hexagonal niobium(IV) carbide (space group P-6m2)
functional: PET-OMat-S (machine-learned potential)
cell volume V: 23.51 Å³
number of atoms in the cell: 2
volume per atom: 11.75 Å³

rhombohedral HgGe2I4 (space group R-3m)
functional: r2SCAN+rVV10
unit cell volume (hexagonal axes): 750.5 Å³
number of formula units Z: 3